DFT results

Crystal; Symmetry; Case; Functional; Remark; Result
Br8Fe2HgRb; P-1, #2; -; r²SCAN+U+rVV10; -; ΔH_f -0.85 eV per atom
AlCa3S8ScSi; P21/m, #11; (111) slab; r2SCAN; may be polar; γ_surf 0.70 J m⁻²
glassy HfSiO4; -; N_O; HSE06; "this method failed its lab check; a learned potential made the glass"; "site-to-site standard deviation of the ε(+1/0) transition level relative to the valence band maximum 0.75 eV; site-to-site standard deviation of the ε(0/-1) transition level relative to the valence band maximum 0.18 eV; site-to-site standard deviation of the ε(+1/-1) transition level relative to the valence band maximum 0.41 eV"
DyPtIn; P-62m; -; r2SCAN; -; "C11 160 GPa; C12 94.9 GPa; C13 96.5 GPa; C33 122 GPa; C44 51.9 GPa"
Ga2MgRh2Zn2; R-3m, #166; -; r2SCAN; -; "spectral reflectance R(λ) at 450 nm 46 %; spectral reflectance R(λ) at 550 nm 48 %; spectral reflectance R(λ) at 633 nm 49 %; spectral reflectance R(λ) at 650 nm 50 %"
Cl4MgTl2; C2/m, #12; (100) slab, 11.6 Å thick film; r2SCAN; -; γ_surf 0.13 J m⁻²
Cl8K2PbV; P2/m, #10; -; r²SCAN+U+rVV10 shifted to the HSE06 gap; -; "calculated blueshift of the absorption onset from the bandgap 0.13 eV; energy at which direct absorption first reaches 10 per micrometre 2.33 eV; α_dir(589 nm) 0.78 per μm; photovoltaic efficiency limit of a 0.5 μm film from direct optical transitions 24.1 %"
Be3Hg4SnTe8; P-4, #81; -; r²SCAN+rVV10; -; net magnetic moment μ 0.00 μB per atom
Na3Ca2TaS6; C2/m; -; r2SCAN; -; "distance to the convex hull 17 meV/atom; cohesive energy (E_coh) 4.46 eV per atom; density ρ 3.34 g cm⁻³; formation energy with SOC -1.705 eV per atom"
CrNb2Ru; Fm-3m, #225; -; r2SCAN; -; "VRH Poisson's ratio 0.321; polycrystalline longitudinal sound velocity 6.331 km/s; aggregate shear-wave velocity V_S 3.248 km/s; Debye temperature (elastic) 436.8 K"
C24H32FeN8O4; P-1, #2; -; r²SCAN+rVV10; -; "C44 5.6 GPa; C55 6.8 GPa; C66 4.2 GPa; C14 6.5 GPa; C15 0.2 GPa; C16 1.0 GPa"
ilmenite-type MnNiO3; -; -; r²SCAN+U; -; "distance to the convex hull 0.0 meV/atom; density ρ 5.67 g cm⁻³"
Ta7Ru16Al9; P4/mmm; -; r2SCAN; -; "elastic shear modulus 138 GPa; modulus of elasticity 351 GPa"
Ca2CrO6Ta; P21/c, #14; 600 K; r²SCAN+U; -; "κ_L,a 3.6 W/(m·K); κ_L,b 3.3 W/(m·K); lattice thermal conductivity along the c axis 3.6 W/(m·K)"
Na2SmTbSe4; P2/m; -; r²SCAN+rVV10; -; ΔH_f -1.99 eV per atom
ordered Mg0.5Zn2.5Pd2; P4/mmm, #123; -; r2SCAN; elastically unstable; density ρ 8.91 g cm⁻³
witherite (BaCO3); Pnma, #62; (001) slab, top layer Ba, then O, from the bulk band edges; r2SCAN; -; CBM depth below vacuum -0.38 eV
AgB12H12; P-1, #2; -; r²SCAN+rVV10; -; calculated lowest direct bandgap 0.39 eV
MnNbPd4; C2/m, #12; -; r2SCAN; -; density of electronic states at ε_F 0.52 per eV per atom
TaSe2/single-layer Bi2Te3 junction; -; -; r²SCAN+rVV10; -; "ideal work of separation (unrelaxed) 0.272 J m⁻²; sheet-to-surface distance 3.42 Å; contact work function 5.62 eV; vacuum-level shift ΔE_vac upon sheet adsorption -0.273 eV"
AgCa2O6W; P21/c, #14; -; r2SCAN; -; "T_N 41 K; magnetic transition temperature from mean-field theory (MFT) 52 K; Curie-Weiss temperature θ_CW -38 K; total magnon bandwidth W_mag 31 meV; highest magnon speed 21 km/s; minimum spin-wave velocity 11 km/s"
NbTa2W; Fm-3m, #225; -; r2SCAN; metallic, and in good metals electrons carry most of the heat; "Pugh's ratio B/G 3.52; longitudinal wave speed c_L 4.48 km/s; shear wave velocity 2.03 km/s; Debye-averaged speed of sound 2.29 km/s; Debye temperature θ_D 264 K; minimum lattice thermal conductivity κ_min 0.71 W/(m·K)"
Ba2YTaO6; I4/m; N on O's site, site 4e at 0 0 0.26; r²SCAN with HSE06 band edges; -; "zero-phonon line (ZPL) for electron capture at q = 0 3.07 eV; lattice relaxation energy for electron capture by the 0 charge state 1.31 eV; mean phonon energy ħω for electron capture at q = 0 47 meV; lower-bound Huang-Rhys factor for capture of an electron by the defect with charge 0 27.7; PL peak position for radiative electron capture by the 0 charge state 1.76 eV"
Ca3In2Rh2; Pbcm, #57; -; r2SCAN; -; "electric field gradient V_zz at Rh -7.64 ×10²¹ V/m²; Rh quadrupolar asymmetry parameter η_Q 0.75"